Computed values

Within PET-OMAD-S (machine-learned potential), CaAuO2 [C2/m] is found to have a lowest optical phonon at the zone centre (negative if imaginary) of 72.99 cm⁻¹, a mean linear thermal expansion coefficient at 300 K of 11.59 10⁻⁶/K, a mean Grüneisen parameter at 300 K of 1.371, a heat capacity at constant pressure at 300 K of 85.48 J/(mol K) and an entropy at 298.15 K of 104.00 J/(mol K).